Within r2SCAN+rVV10 with HSE06 band edges, face-centered cubic Pt(111) deposited on orthorhombic MgTi2O5(001) (remark: this method failed a lab check: a barrier's change between two metals on one substrate) is found to have an electron barrier of 1.28 eV and a hole barrier of 3.17 eV. cubic TiN(100) on monoclinic As2Te3(001) was studied in r2SCAN+rVV10 (remark: this method failed a lab check: work of separation), where its work of separation equals 0.92 J/m². Within DFT-r2SCAN, PrY3S6 in P21/m (at 600 K) is found to have a frequency below which heat is carried (50%) of 50 cm-1 and a frequency below which heat is carried (90%) of 125 cm-1. Within DFT-r2SCAN, EuY2F8 in Cm is found to have a mean Bader charge (Eu) of 1.74 e, a mean Bader charge (Y) of 2.41 e and a mean Bader charge (F) of -0.82 e.